* CH3NdO7S (space group P41, tetragonal): r2SCAN+rVV10 B 45.6 GPa
* TaV6Mo2 (space group C2/m): r²SCAN B 193 GPa
* Ag7 F12 V1 (space group R-3, rhombohedral): r²SCAN B 39.6 GPa
* LaMoO5 (space group P21/c): r²SCAN B 40.1 GPa
* La4Hf3O12 (space group P-1): r²SCAN B 153 GPa
* Ce1 O1 P1 Ru1 (space group P4/nmm, tetragonal): r²SCAN B 84.4 GPa
* C6H5N5 (space group Cc, monoclinic): r2SCAN+rVV10 B 16.6 GPa